Simulation summary

r2SCAN gives TaV2C2 (R-3m, no. 166) a colour CIELAB (L*) of 78, a colour CIELAB (a*) of 1, a colour CIELAB (b*) of 2 and a colour CIELAB (C*) of 2. r2SCAN predicts that PdCuAu (Cmcm, no. 63) has a colour CIELAB (L*) of 81, a colour CIELAB (a*) of 1, a colour CIELAB (b*) of 2 and a colour CIELAB (C*) of 3. r2SCAN predicts that ScMo4 (I4/m) has a colour CIELAB (L*) of 81, a colour CIELAB (a*) of 1, a colour CIELAB (b*) of 2 and a colour CIELAB (C*) of 2. r2SCAN predicts that ErCr2Si2 (I4/mmm) has a colour CIELAB (L*) of 77, a colour CIELAB (a*) of 3, a colour CIELAB (b*) of 10 and a colour CIELAB (C*) of 10. r2SCAN gives LaCo2Ga9 (P6/mmm, no. 191) a colour CIELAB (L*) of 83, a colour CIELAB (a*) of -2, a colour CIELAB (b*) of 5 and a colour CIELAB (C*) of 5. r2SCAN predicts that MnAu3Zn4 (I4/mmm) has a colour CIELAB (L*) of 80, a colour CIELAB (a*) of 1, a colour CIELAB (b*) of -5 and a colour CIELAB (C*) of 5. r2SCAN gives Ti6CoTe2 (P-62m, no. 189) a colour CIELAB (L*) of 76, a colour CIELAB (a*) of 5, a colour CIELAB (b*) of -2 and a colour CIELAB (C*) of 5. r2SCAN predicts that CuSc6Se3S2 (C2/m, no. 12) has a colour CIELAB (L*) of 66, a colour CIELAB (a*) of 7, a colour CIELAB (b*) of 9 and a colour CIELAB (C*) of 12.